Computed values

When trigonal YZn4Al4P8 in P-3m1 is calculated with r²SCAN, the unit-cell volume (17 atoms) is 338.1 Å³.
When hexagonal BaCdPH in P63mc is calculated with PBEsol, the unit cell volume (8 atoms) is 177.8 Å³.
When tetragonal Ca3Cu2N3 in I4/mmm is calculated with r²SCAN, the cell volume V (Z = 2) is 245.3 Å³ and the volume per atom is 15.33 Å³.
We ran PET-OMat-S (machine-learned potential) on MgTi2Pt4Zn in R-3m and found that its volume of the unit cell (hexagonal axes) is 374.6 Å³ and its number of formula units Z is 3.
When Ge2SeTe in Cm is calculated with HSE06, the unit cell volume is 202.5 Å³ and the number of atoms in the cell is 8.
We ran OFR2 on cubic Nb4Co4SiGe3 in P-43m and found that its cell volume is 178.4 Å³, its number of formula units Z is 1 and its volume per atom is 14.86 Å³.
When trigonal Na2ThP2 in P-3m1 is calculated with r²SCAN, the unit-cell volume (Z = 1) is 122.8 Å³.
When 1T-titanium ditelluride in P-3m1 is calculated with r²SCAN0, the volume of the unit cell (3 atoms) is 87.15 Å³ and the volume per atom is 29.05 Å³.
We ran PBEsol on tetragonal Ba2CuNi3P8 in P-4m2 and found that its conventional cell volume is 244.4 Å³, its number of formula units Z is 1 and its volume per atom is 17.46 Å³.
When orthorhombic calcium trisulfide in Pmm2 is calculated with PBE, the cell volume (4 atoms) is 87.80 Å³ and the volume per atom is 21.95 Å³.
We ran r²SCAN+rVV10 on monoclinic Ir3BSb in P21/m and found that its unit cell volume (80 atoms) is 1240 Å³.
When trigonal Mo4W5 in P-3m1 is calculated with PET-OMAD-S (machine-learned potential), the cell volume (9 atoms) is 139.8 Å³.
When tetragonal NaSnSb in P4/nmm is calculated with PBE, the unit cell volume is 206.2 Å³ and the number of atoms in the cell is 6.
We ran r²SCAN+rVV10 on Ni2GeSi in Pmc21 and found that its cell volume is 99.90 Å³ and its number of formula units Z is 2.
When trigonal Ni2Ga2S5 in P-3m1 is calculated with r²SCAN+rVV10, the cell volume (Z = 1) is 162.5 Å³ and the volume per atom is 18.05 Å³.
When cubic rubidium lead bromide in Pm-3m is calculated with PET-OMAD-S (machine-learned potential), the unit cell volume is 201.5 Å³ and the number of atoms in the cell is 5.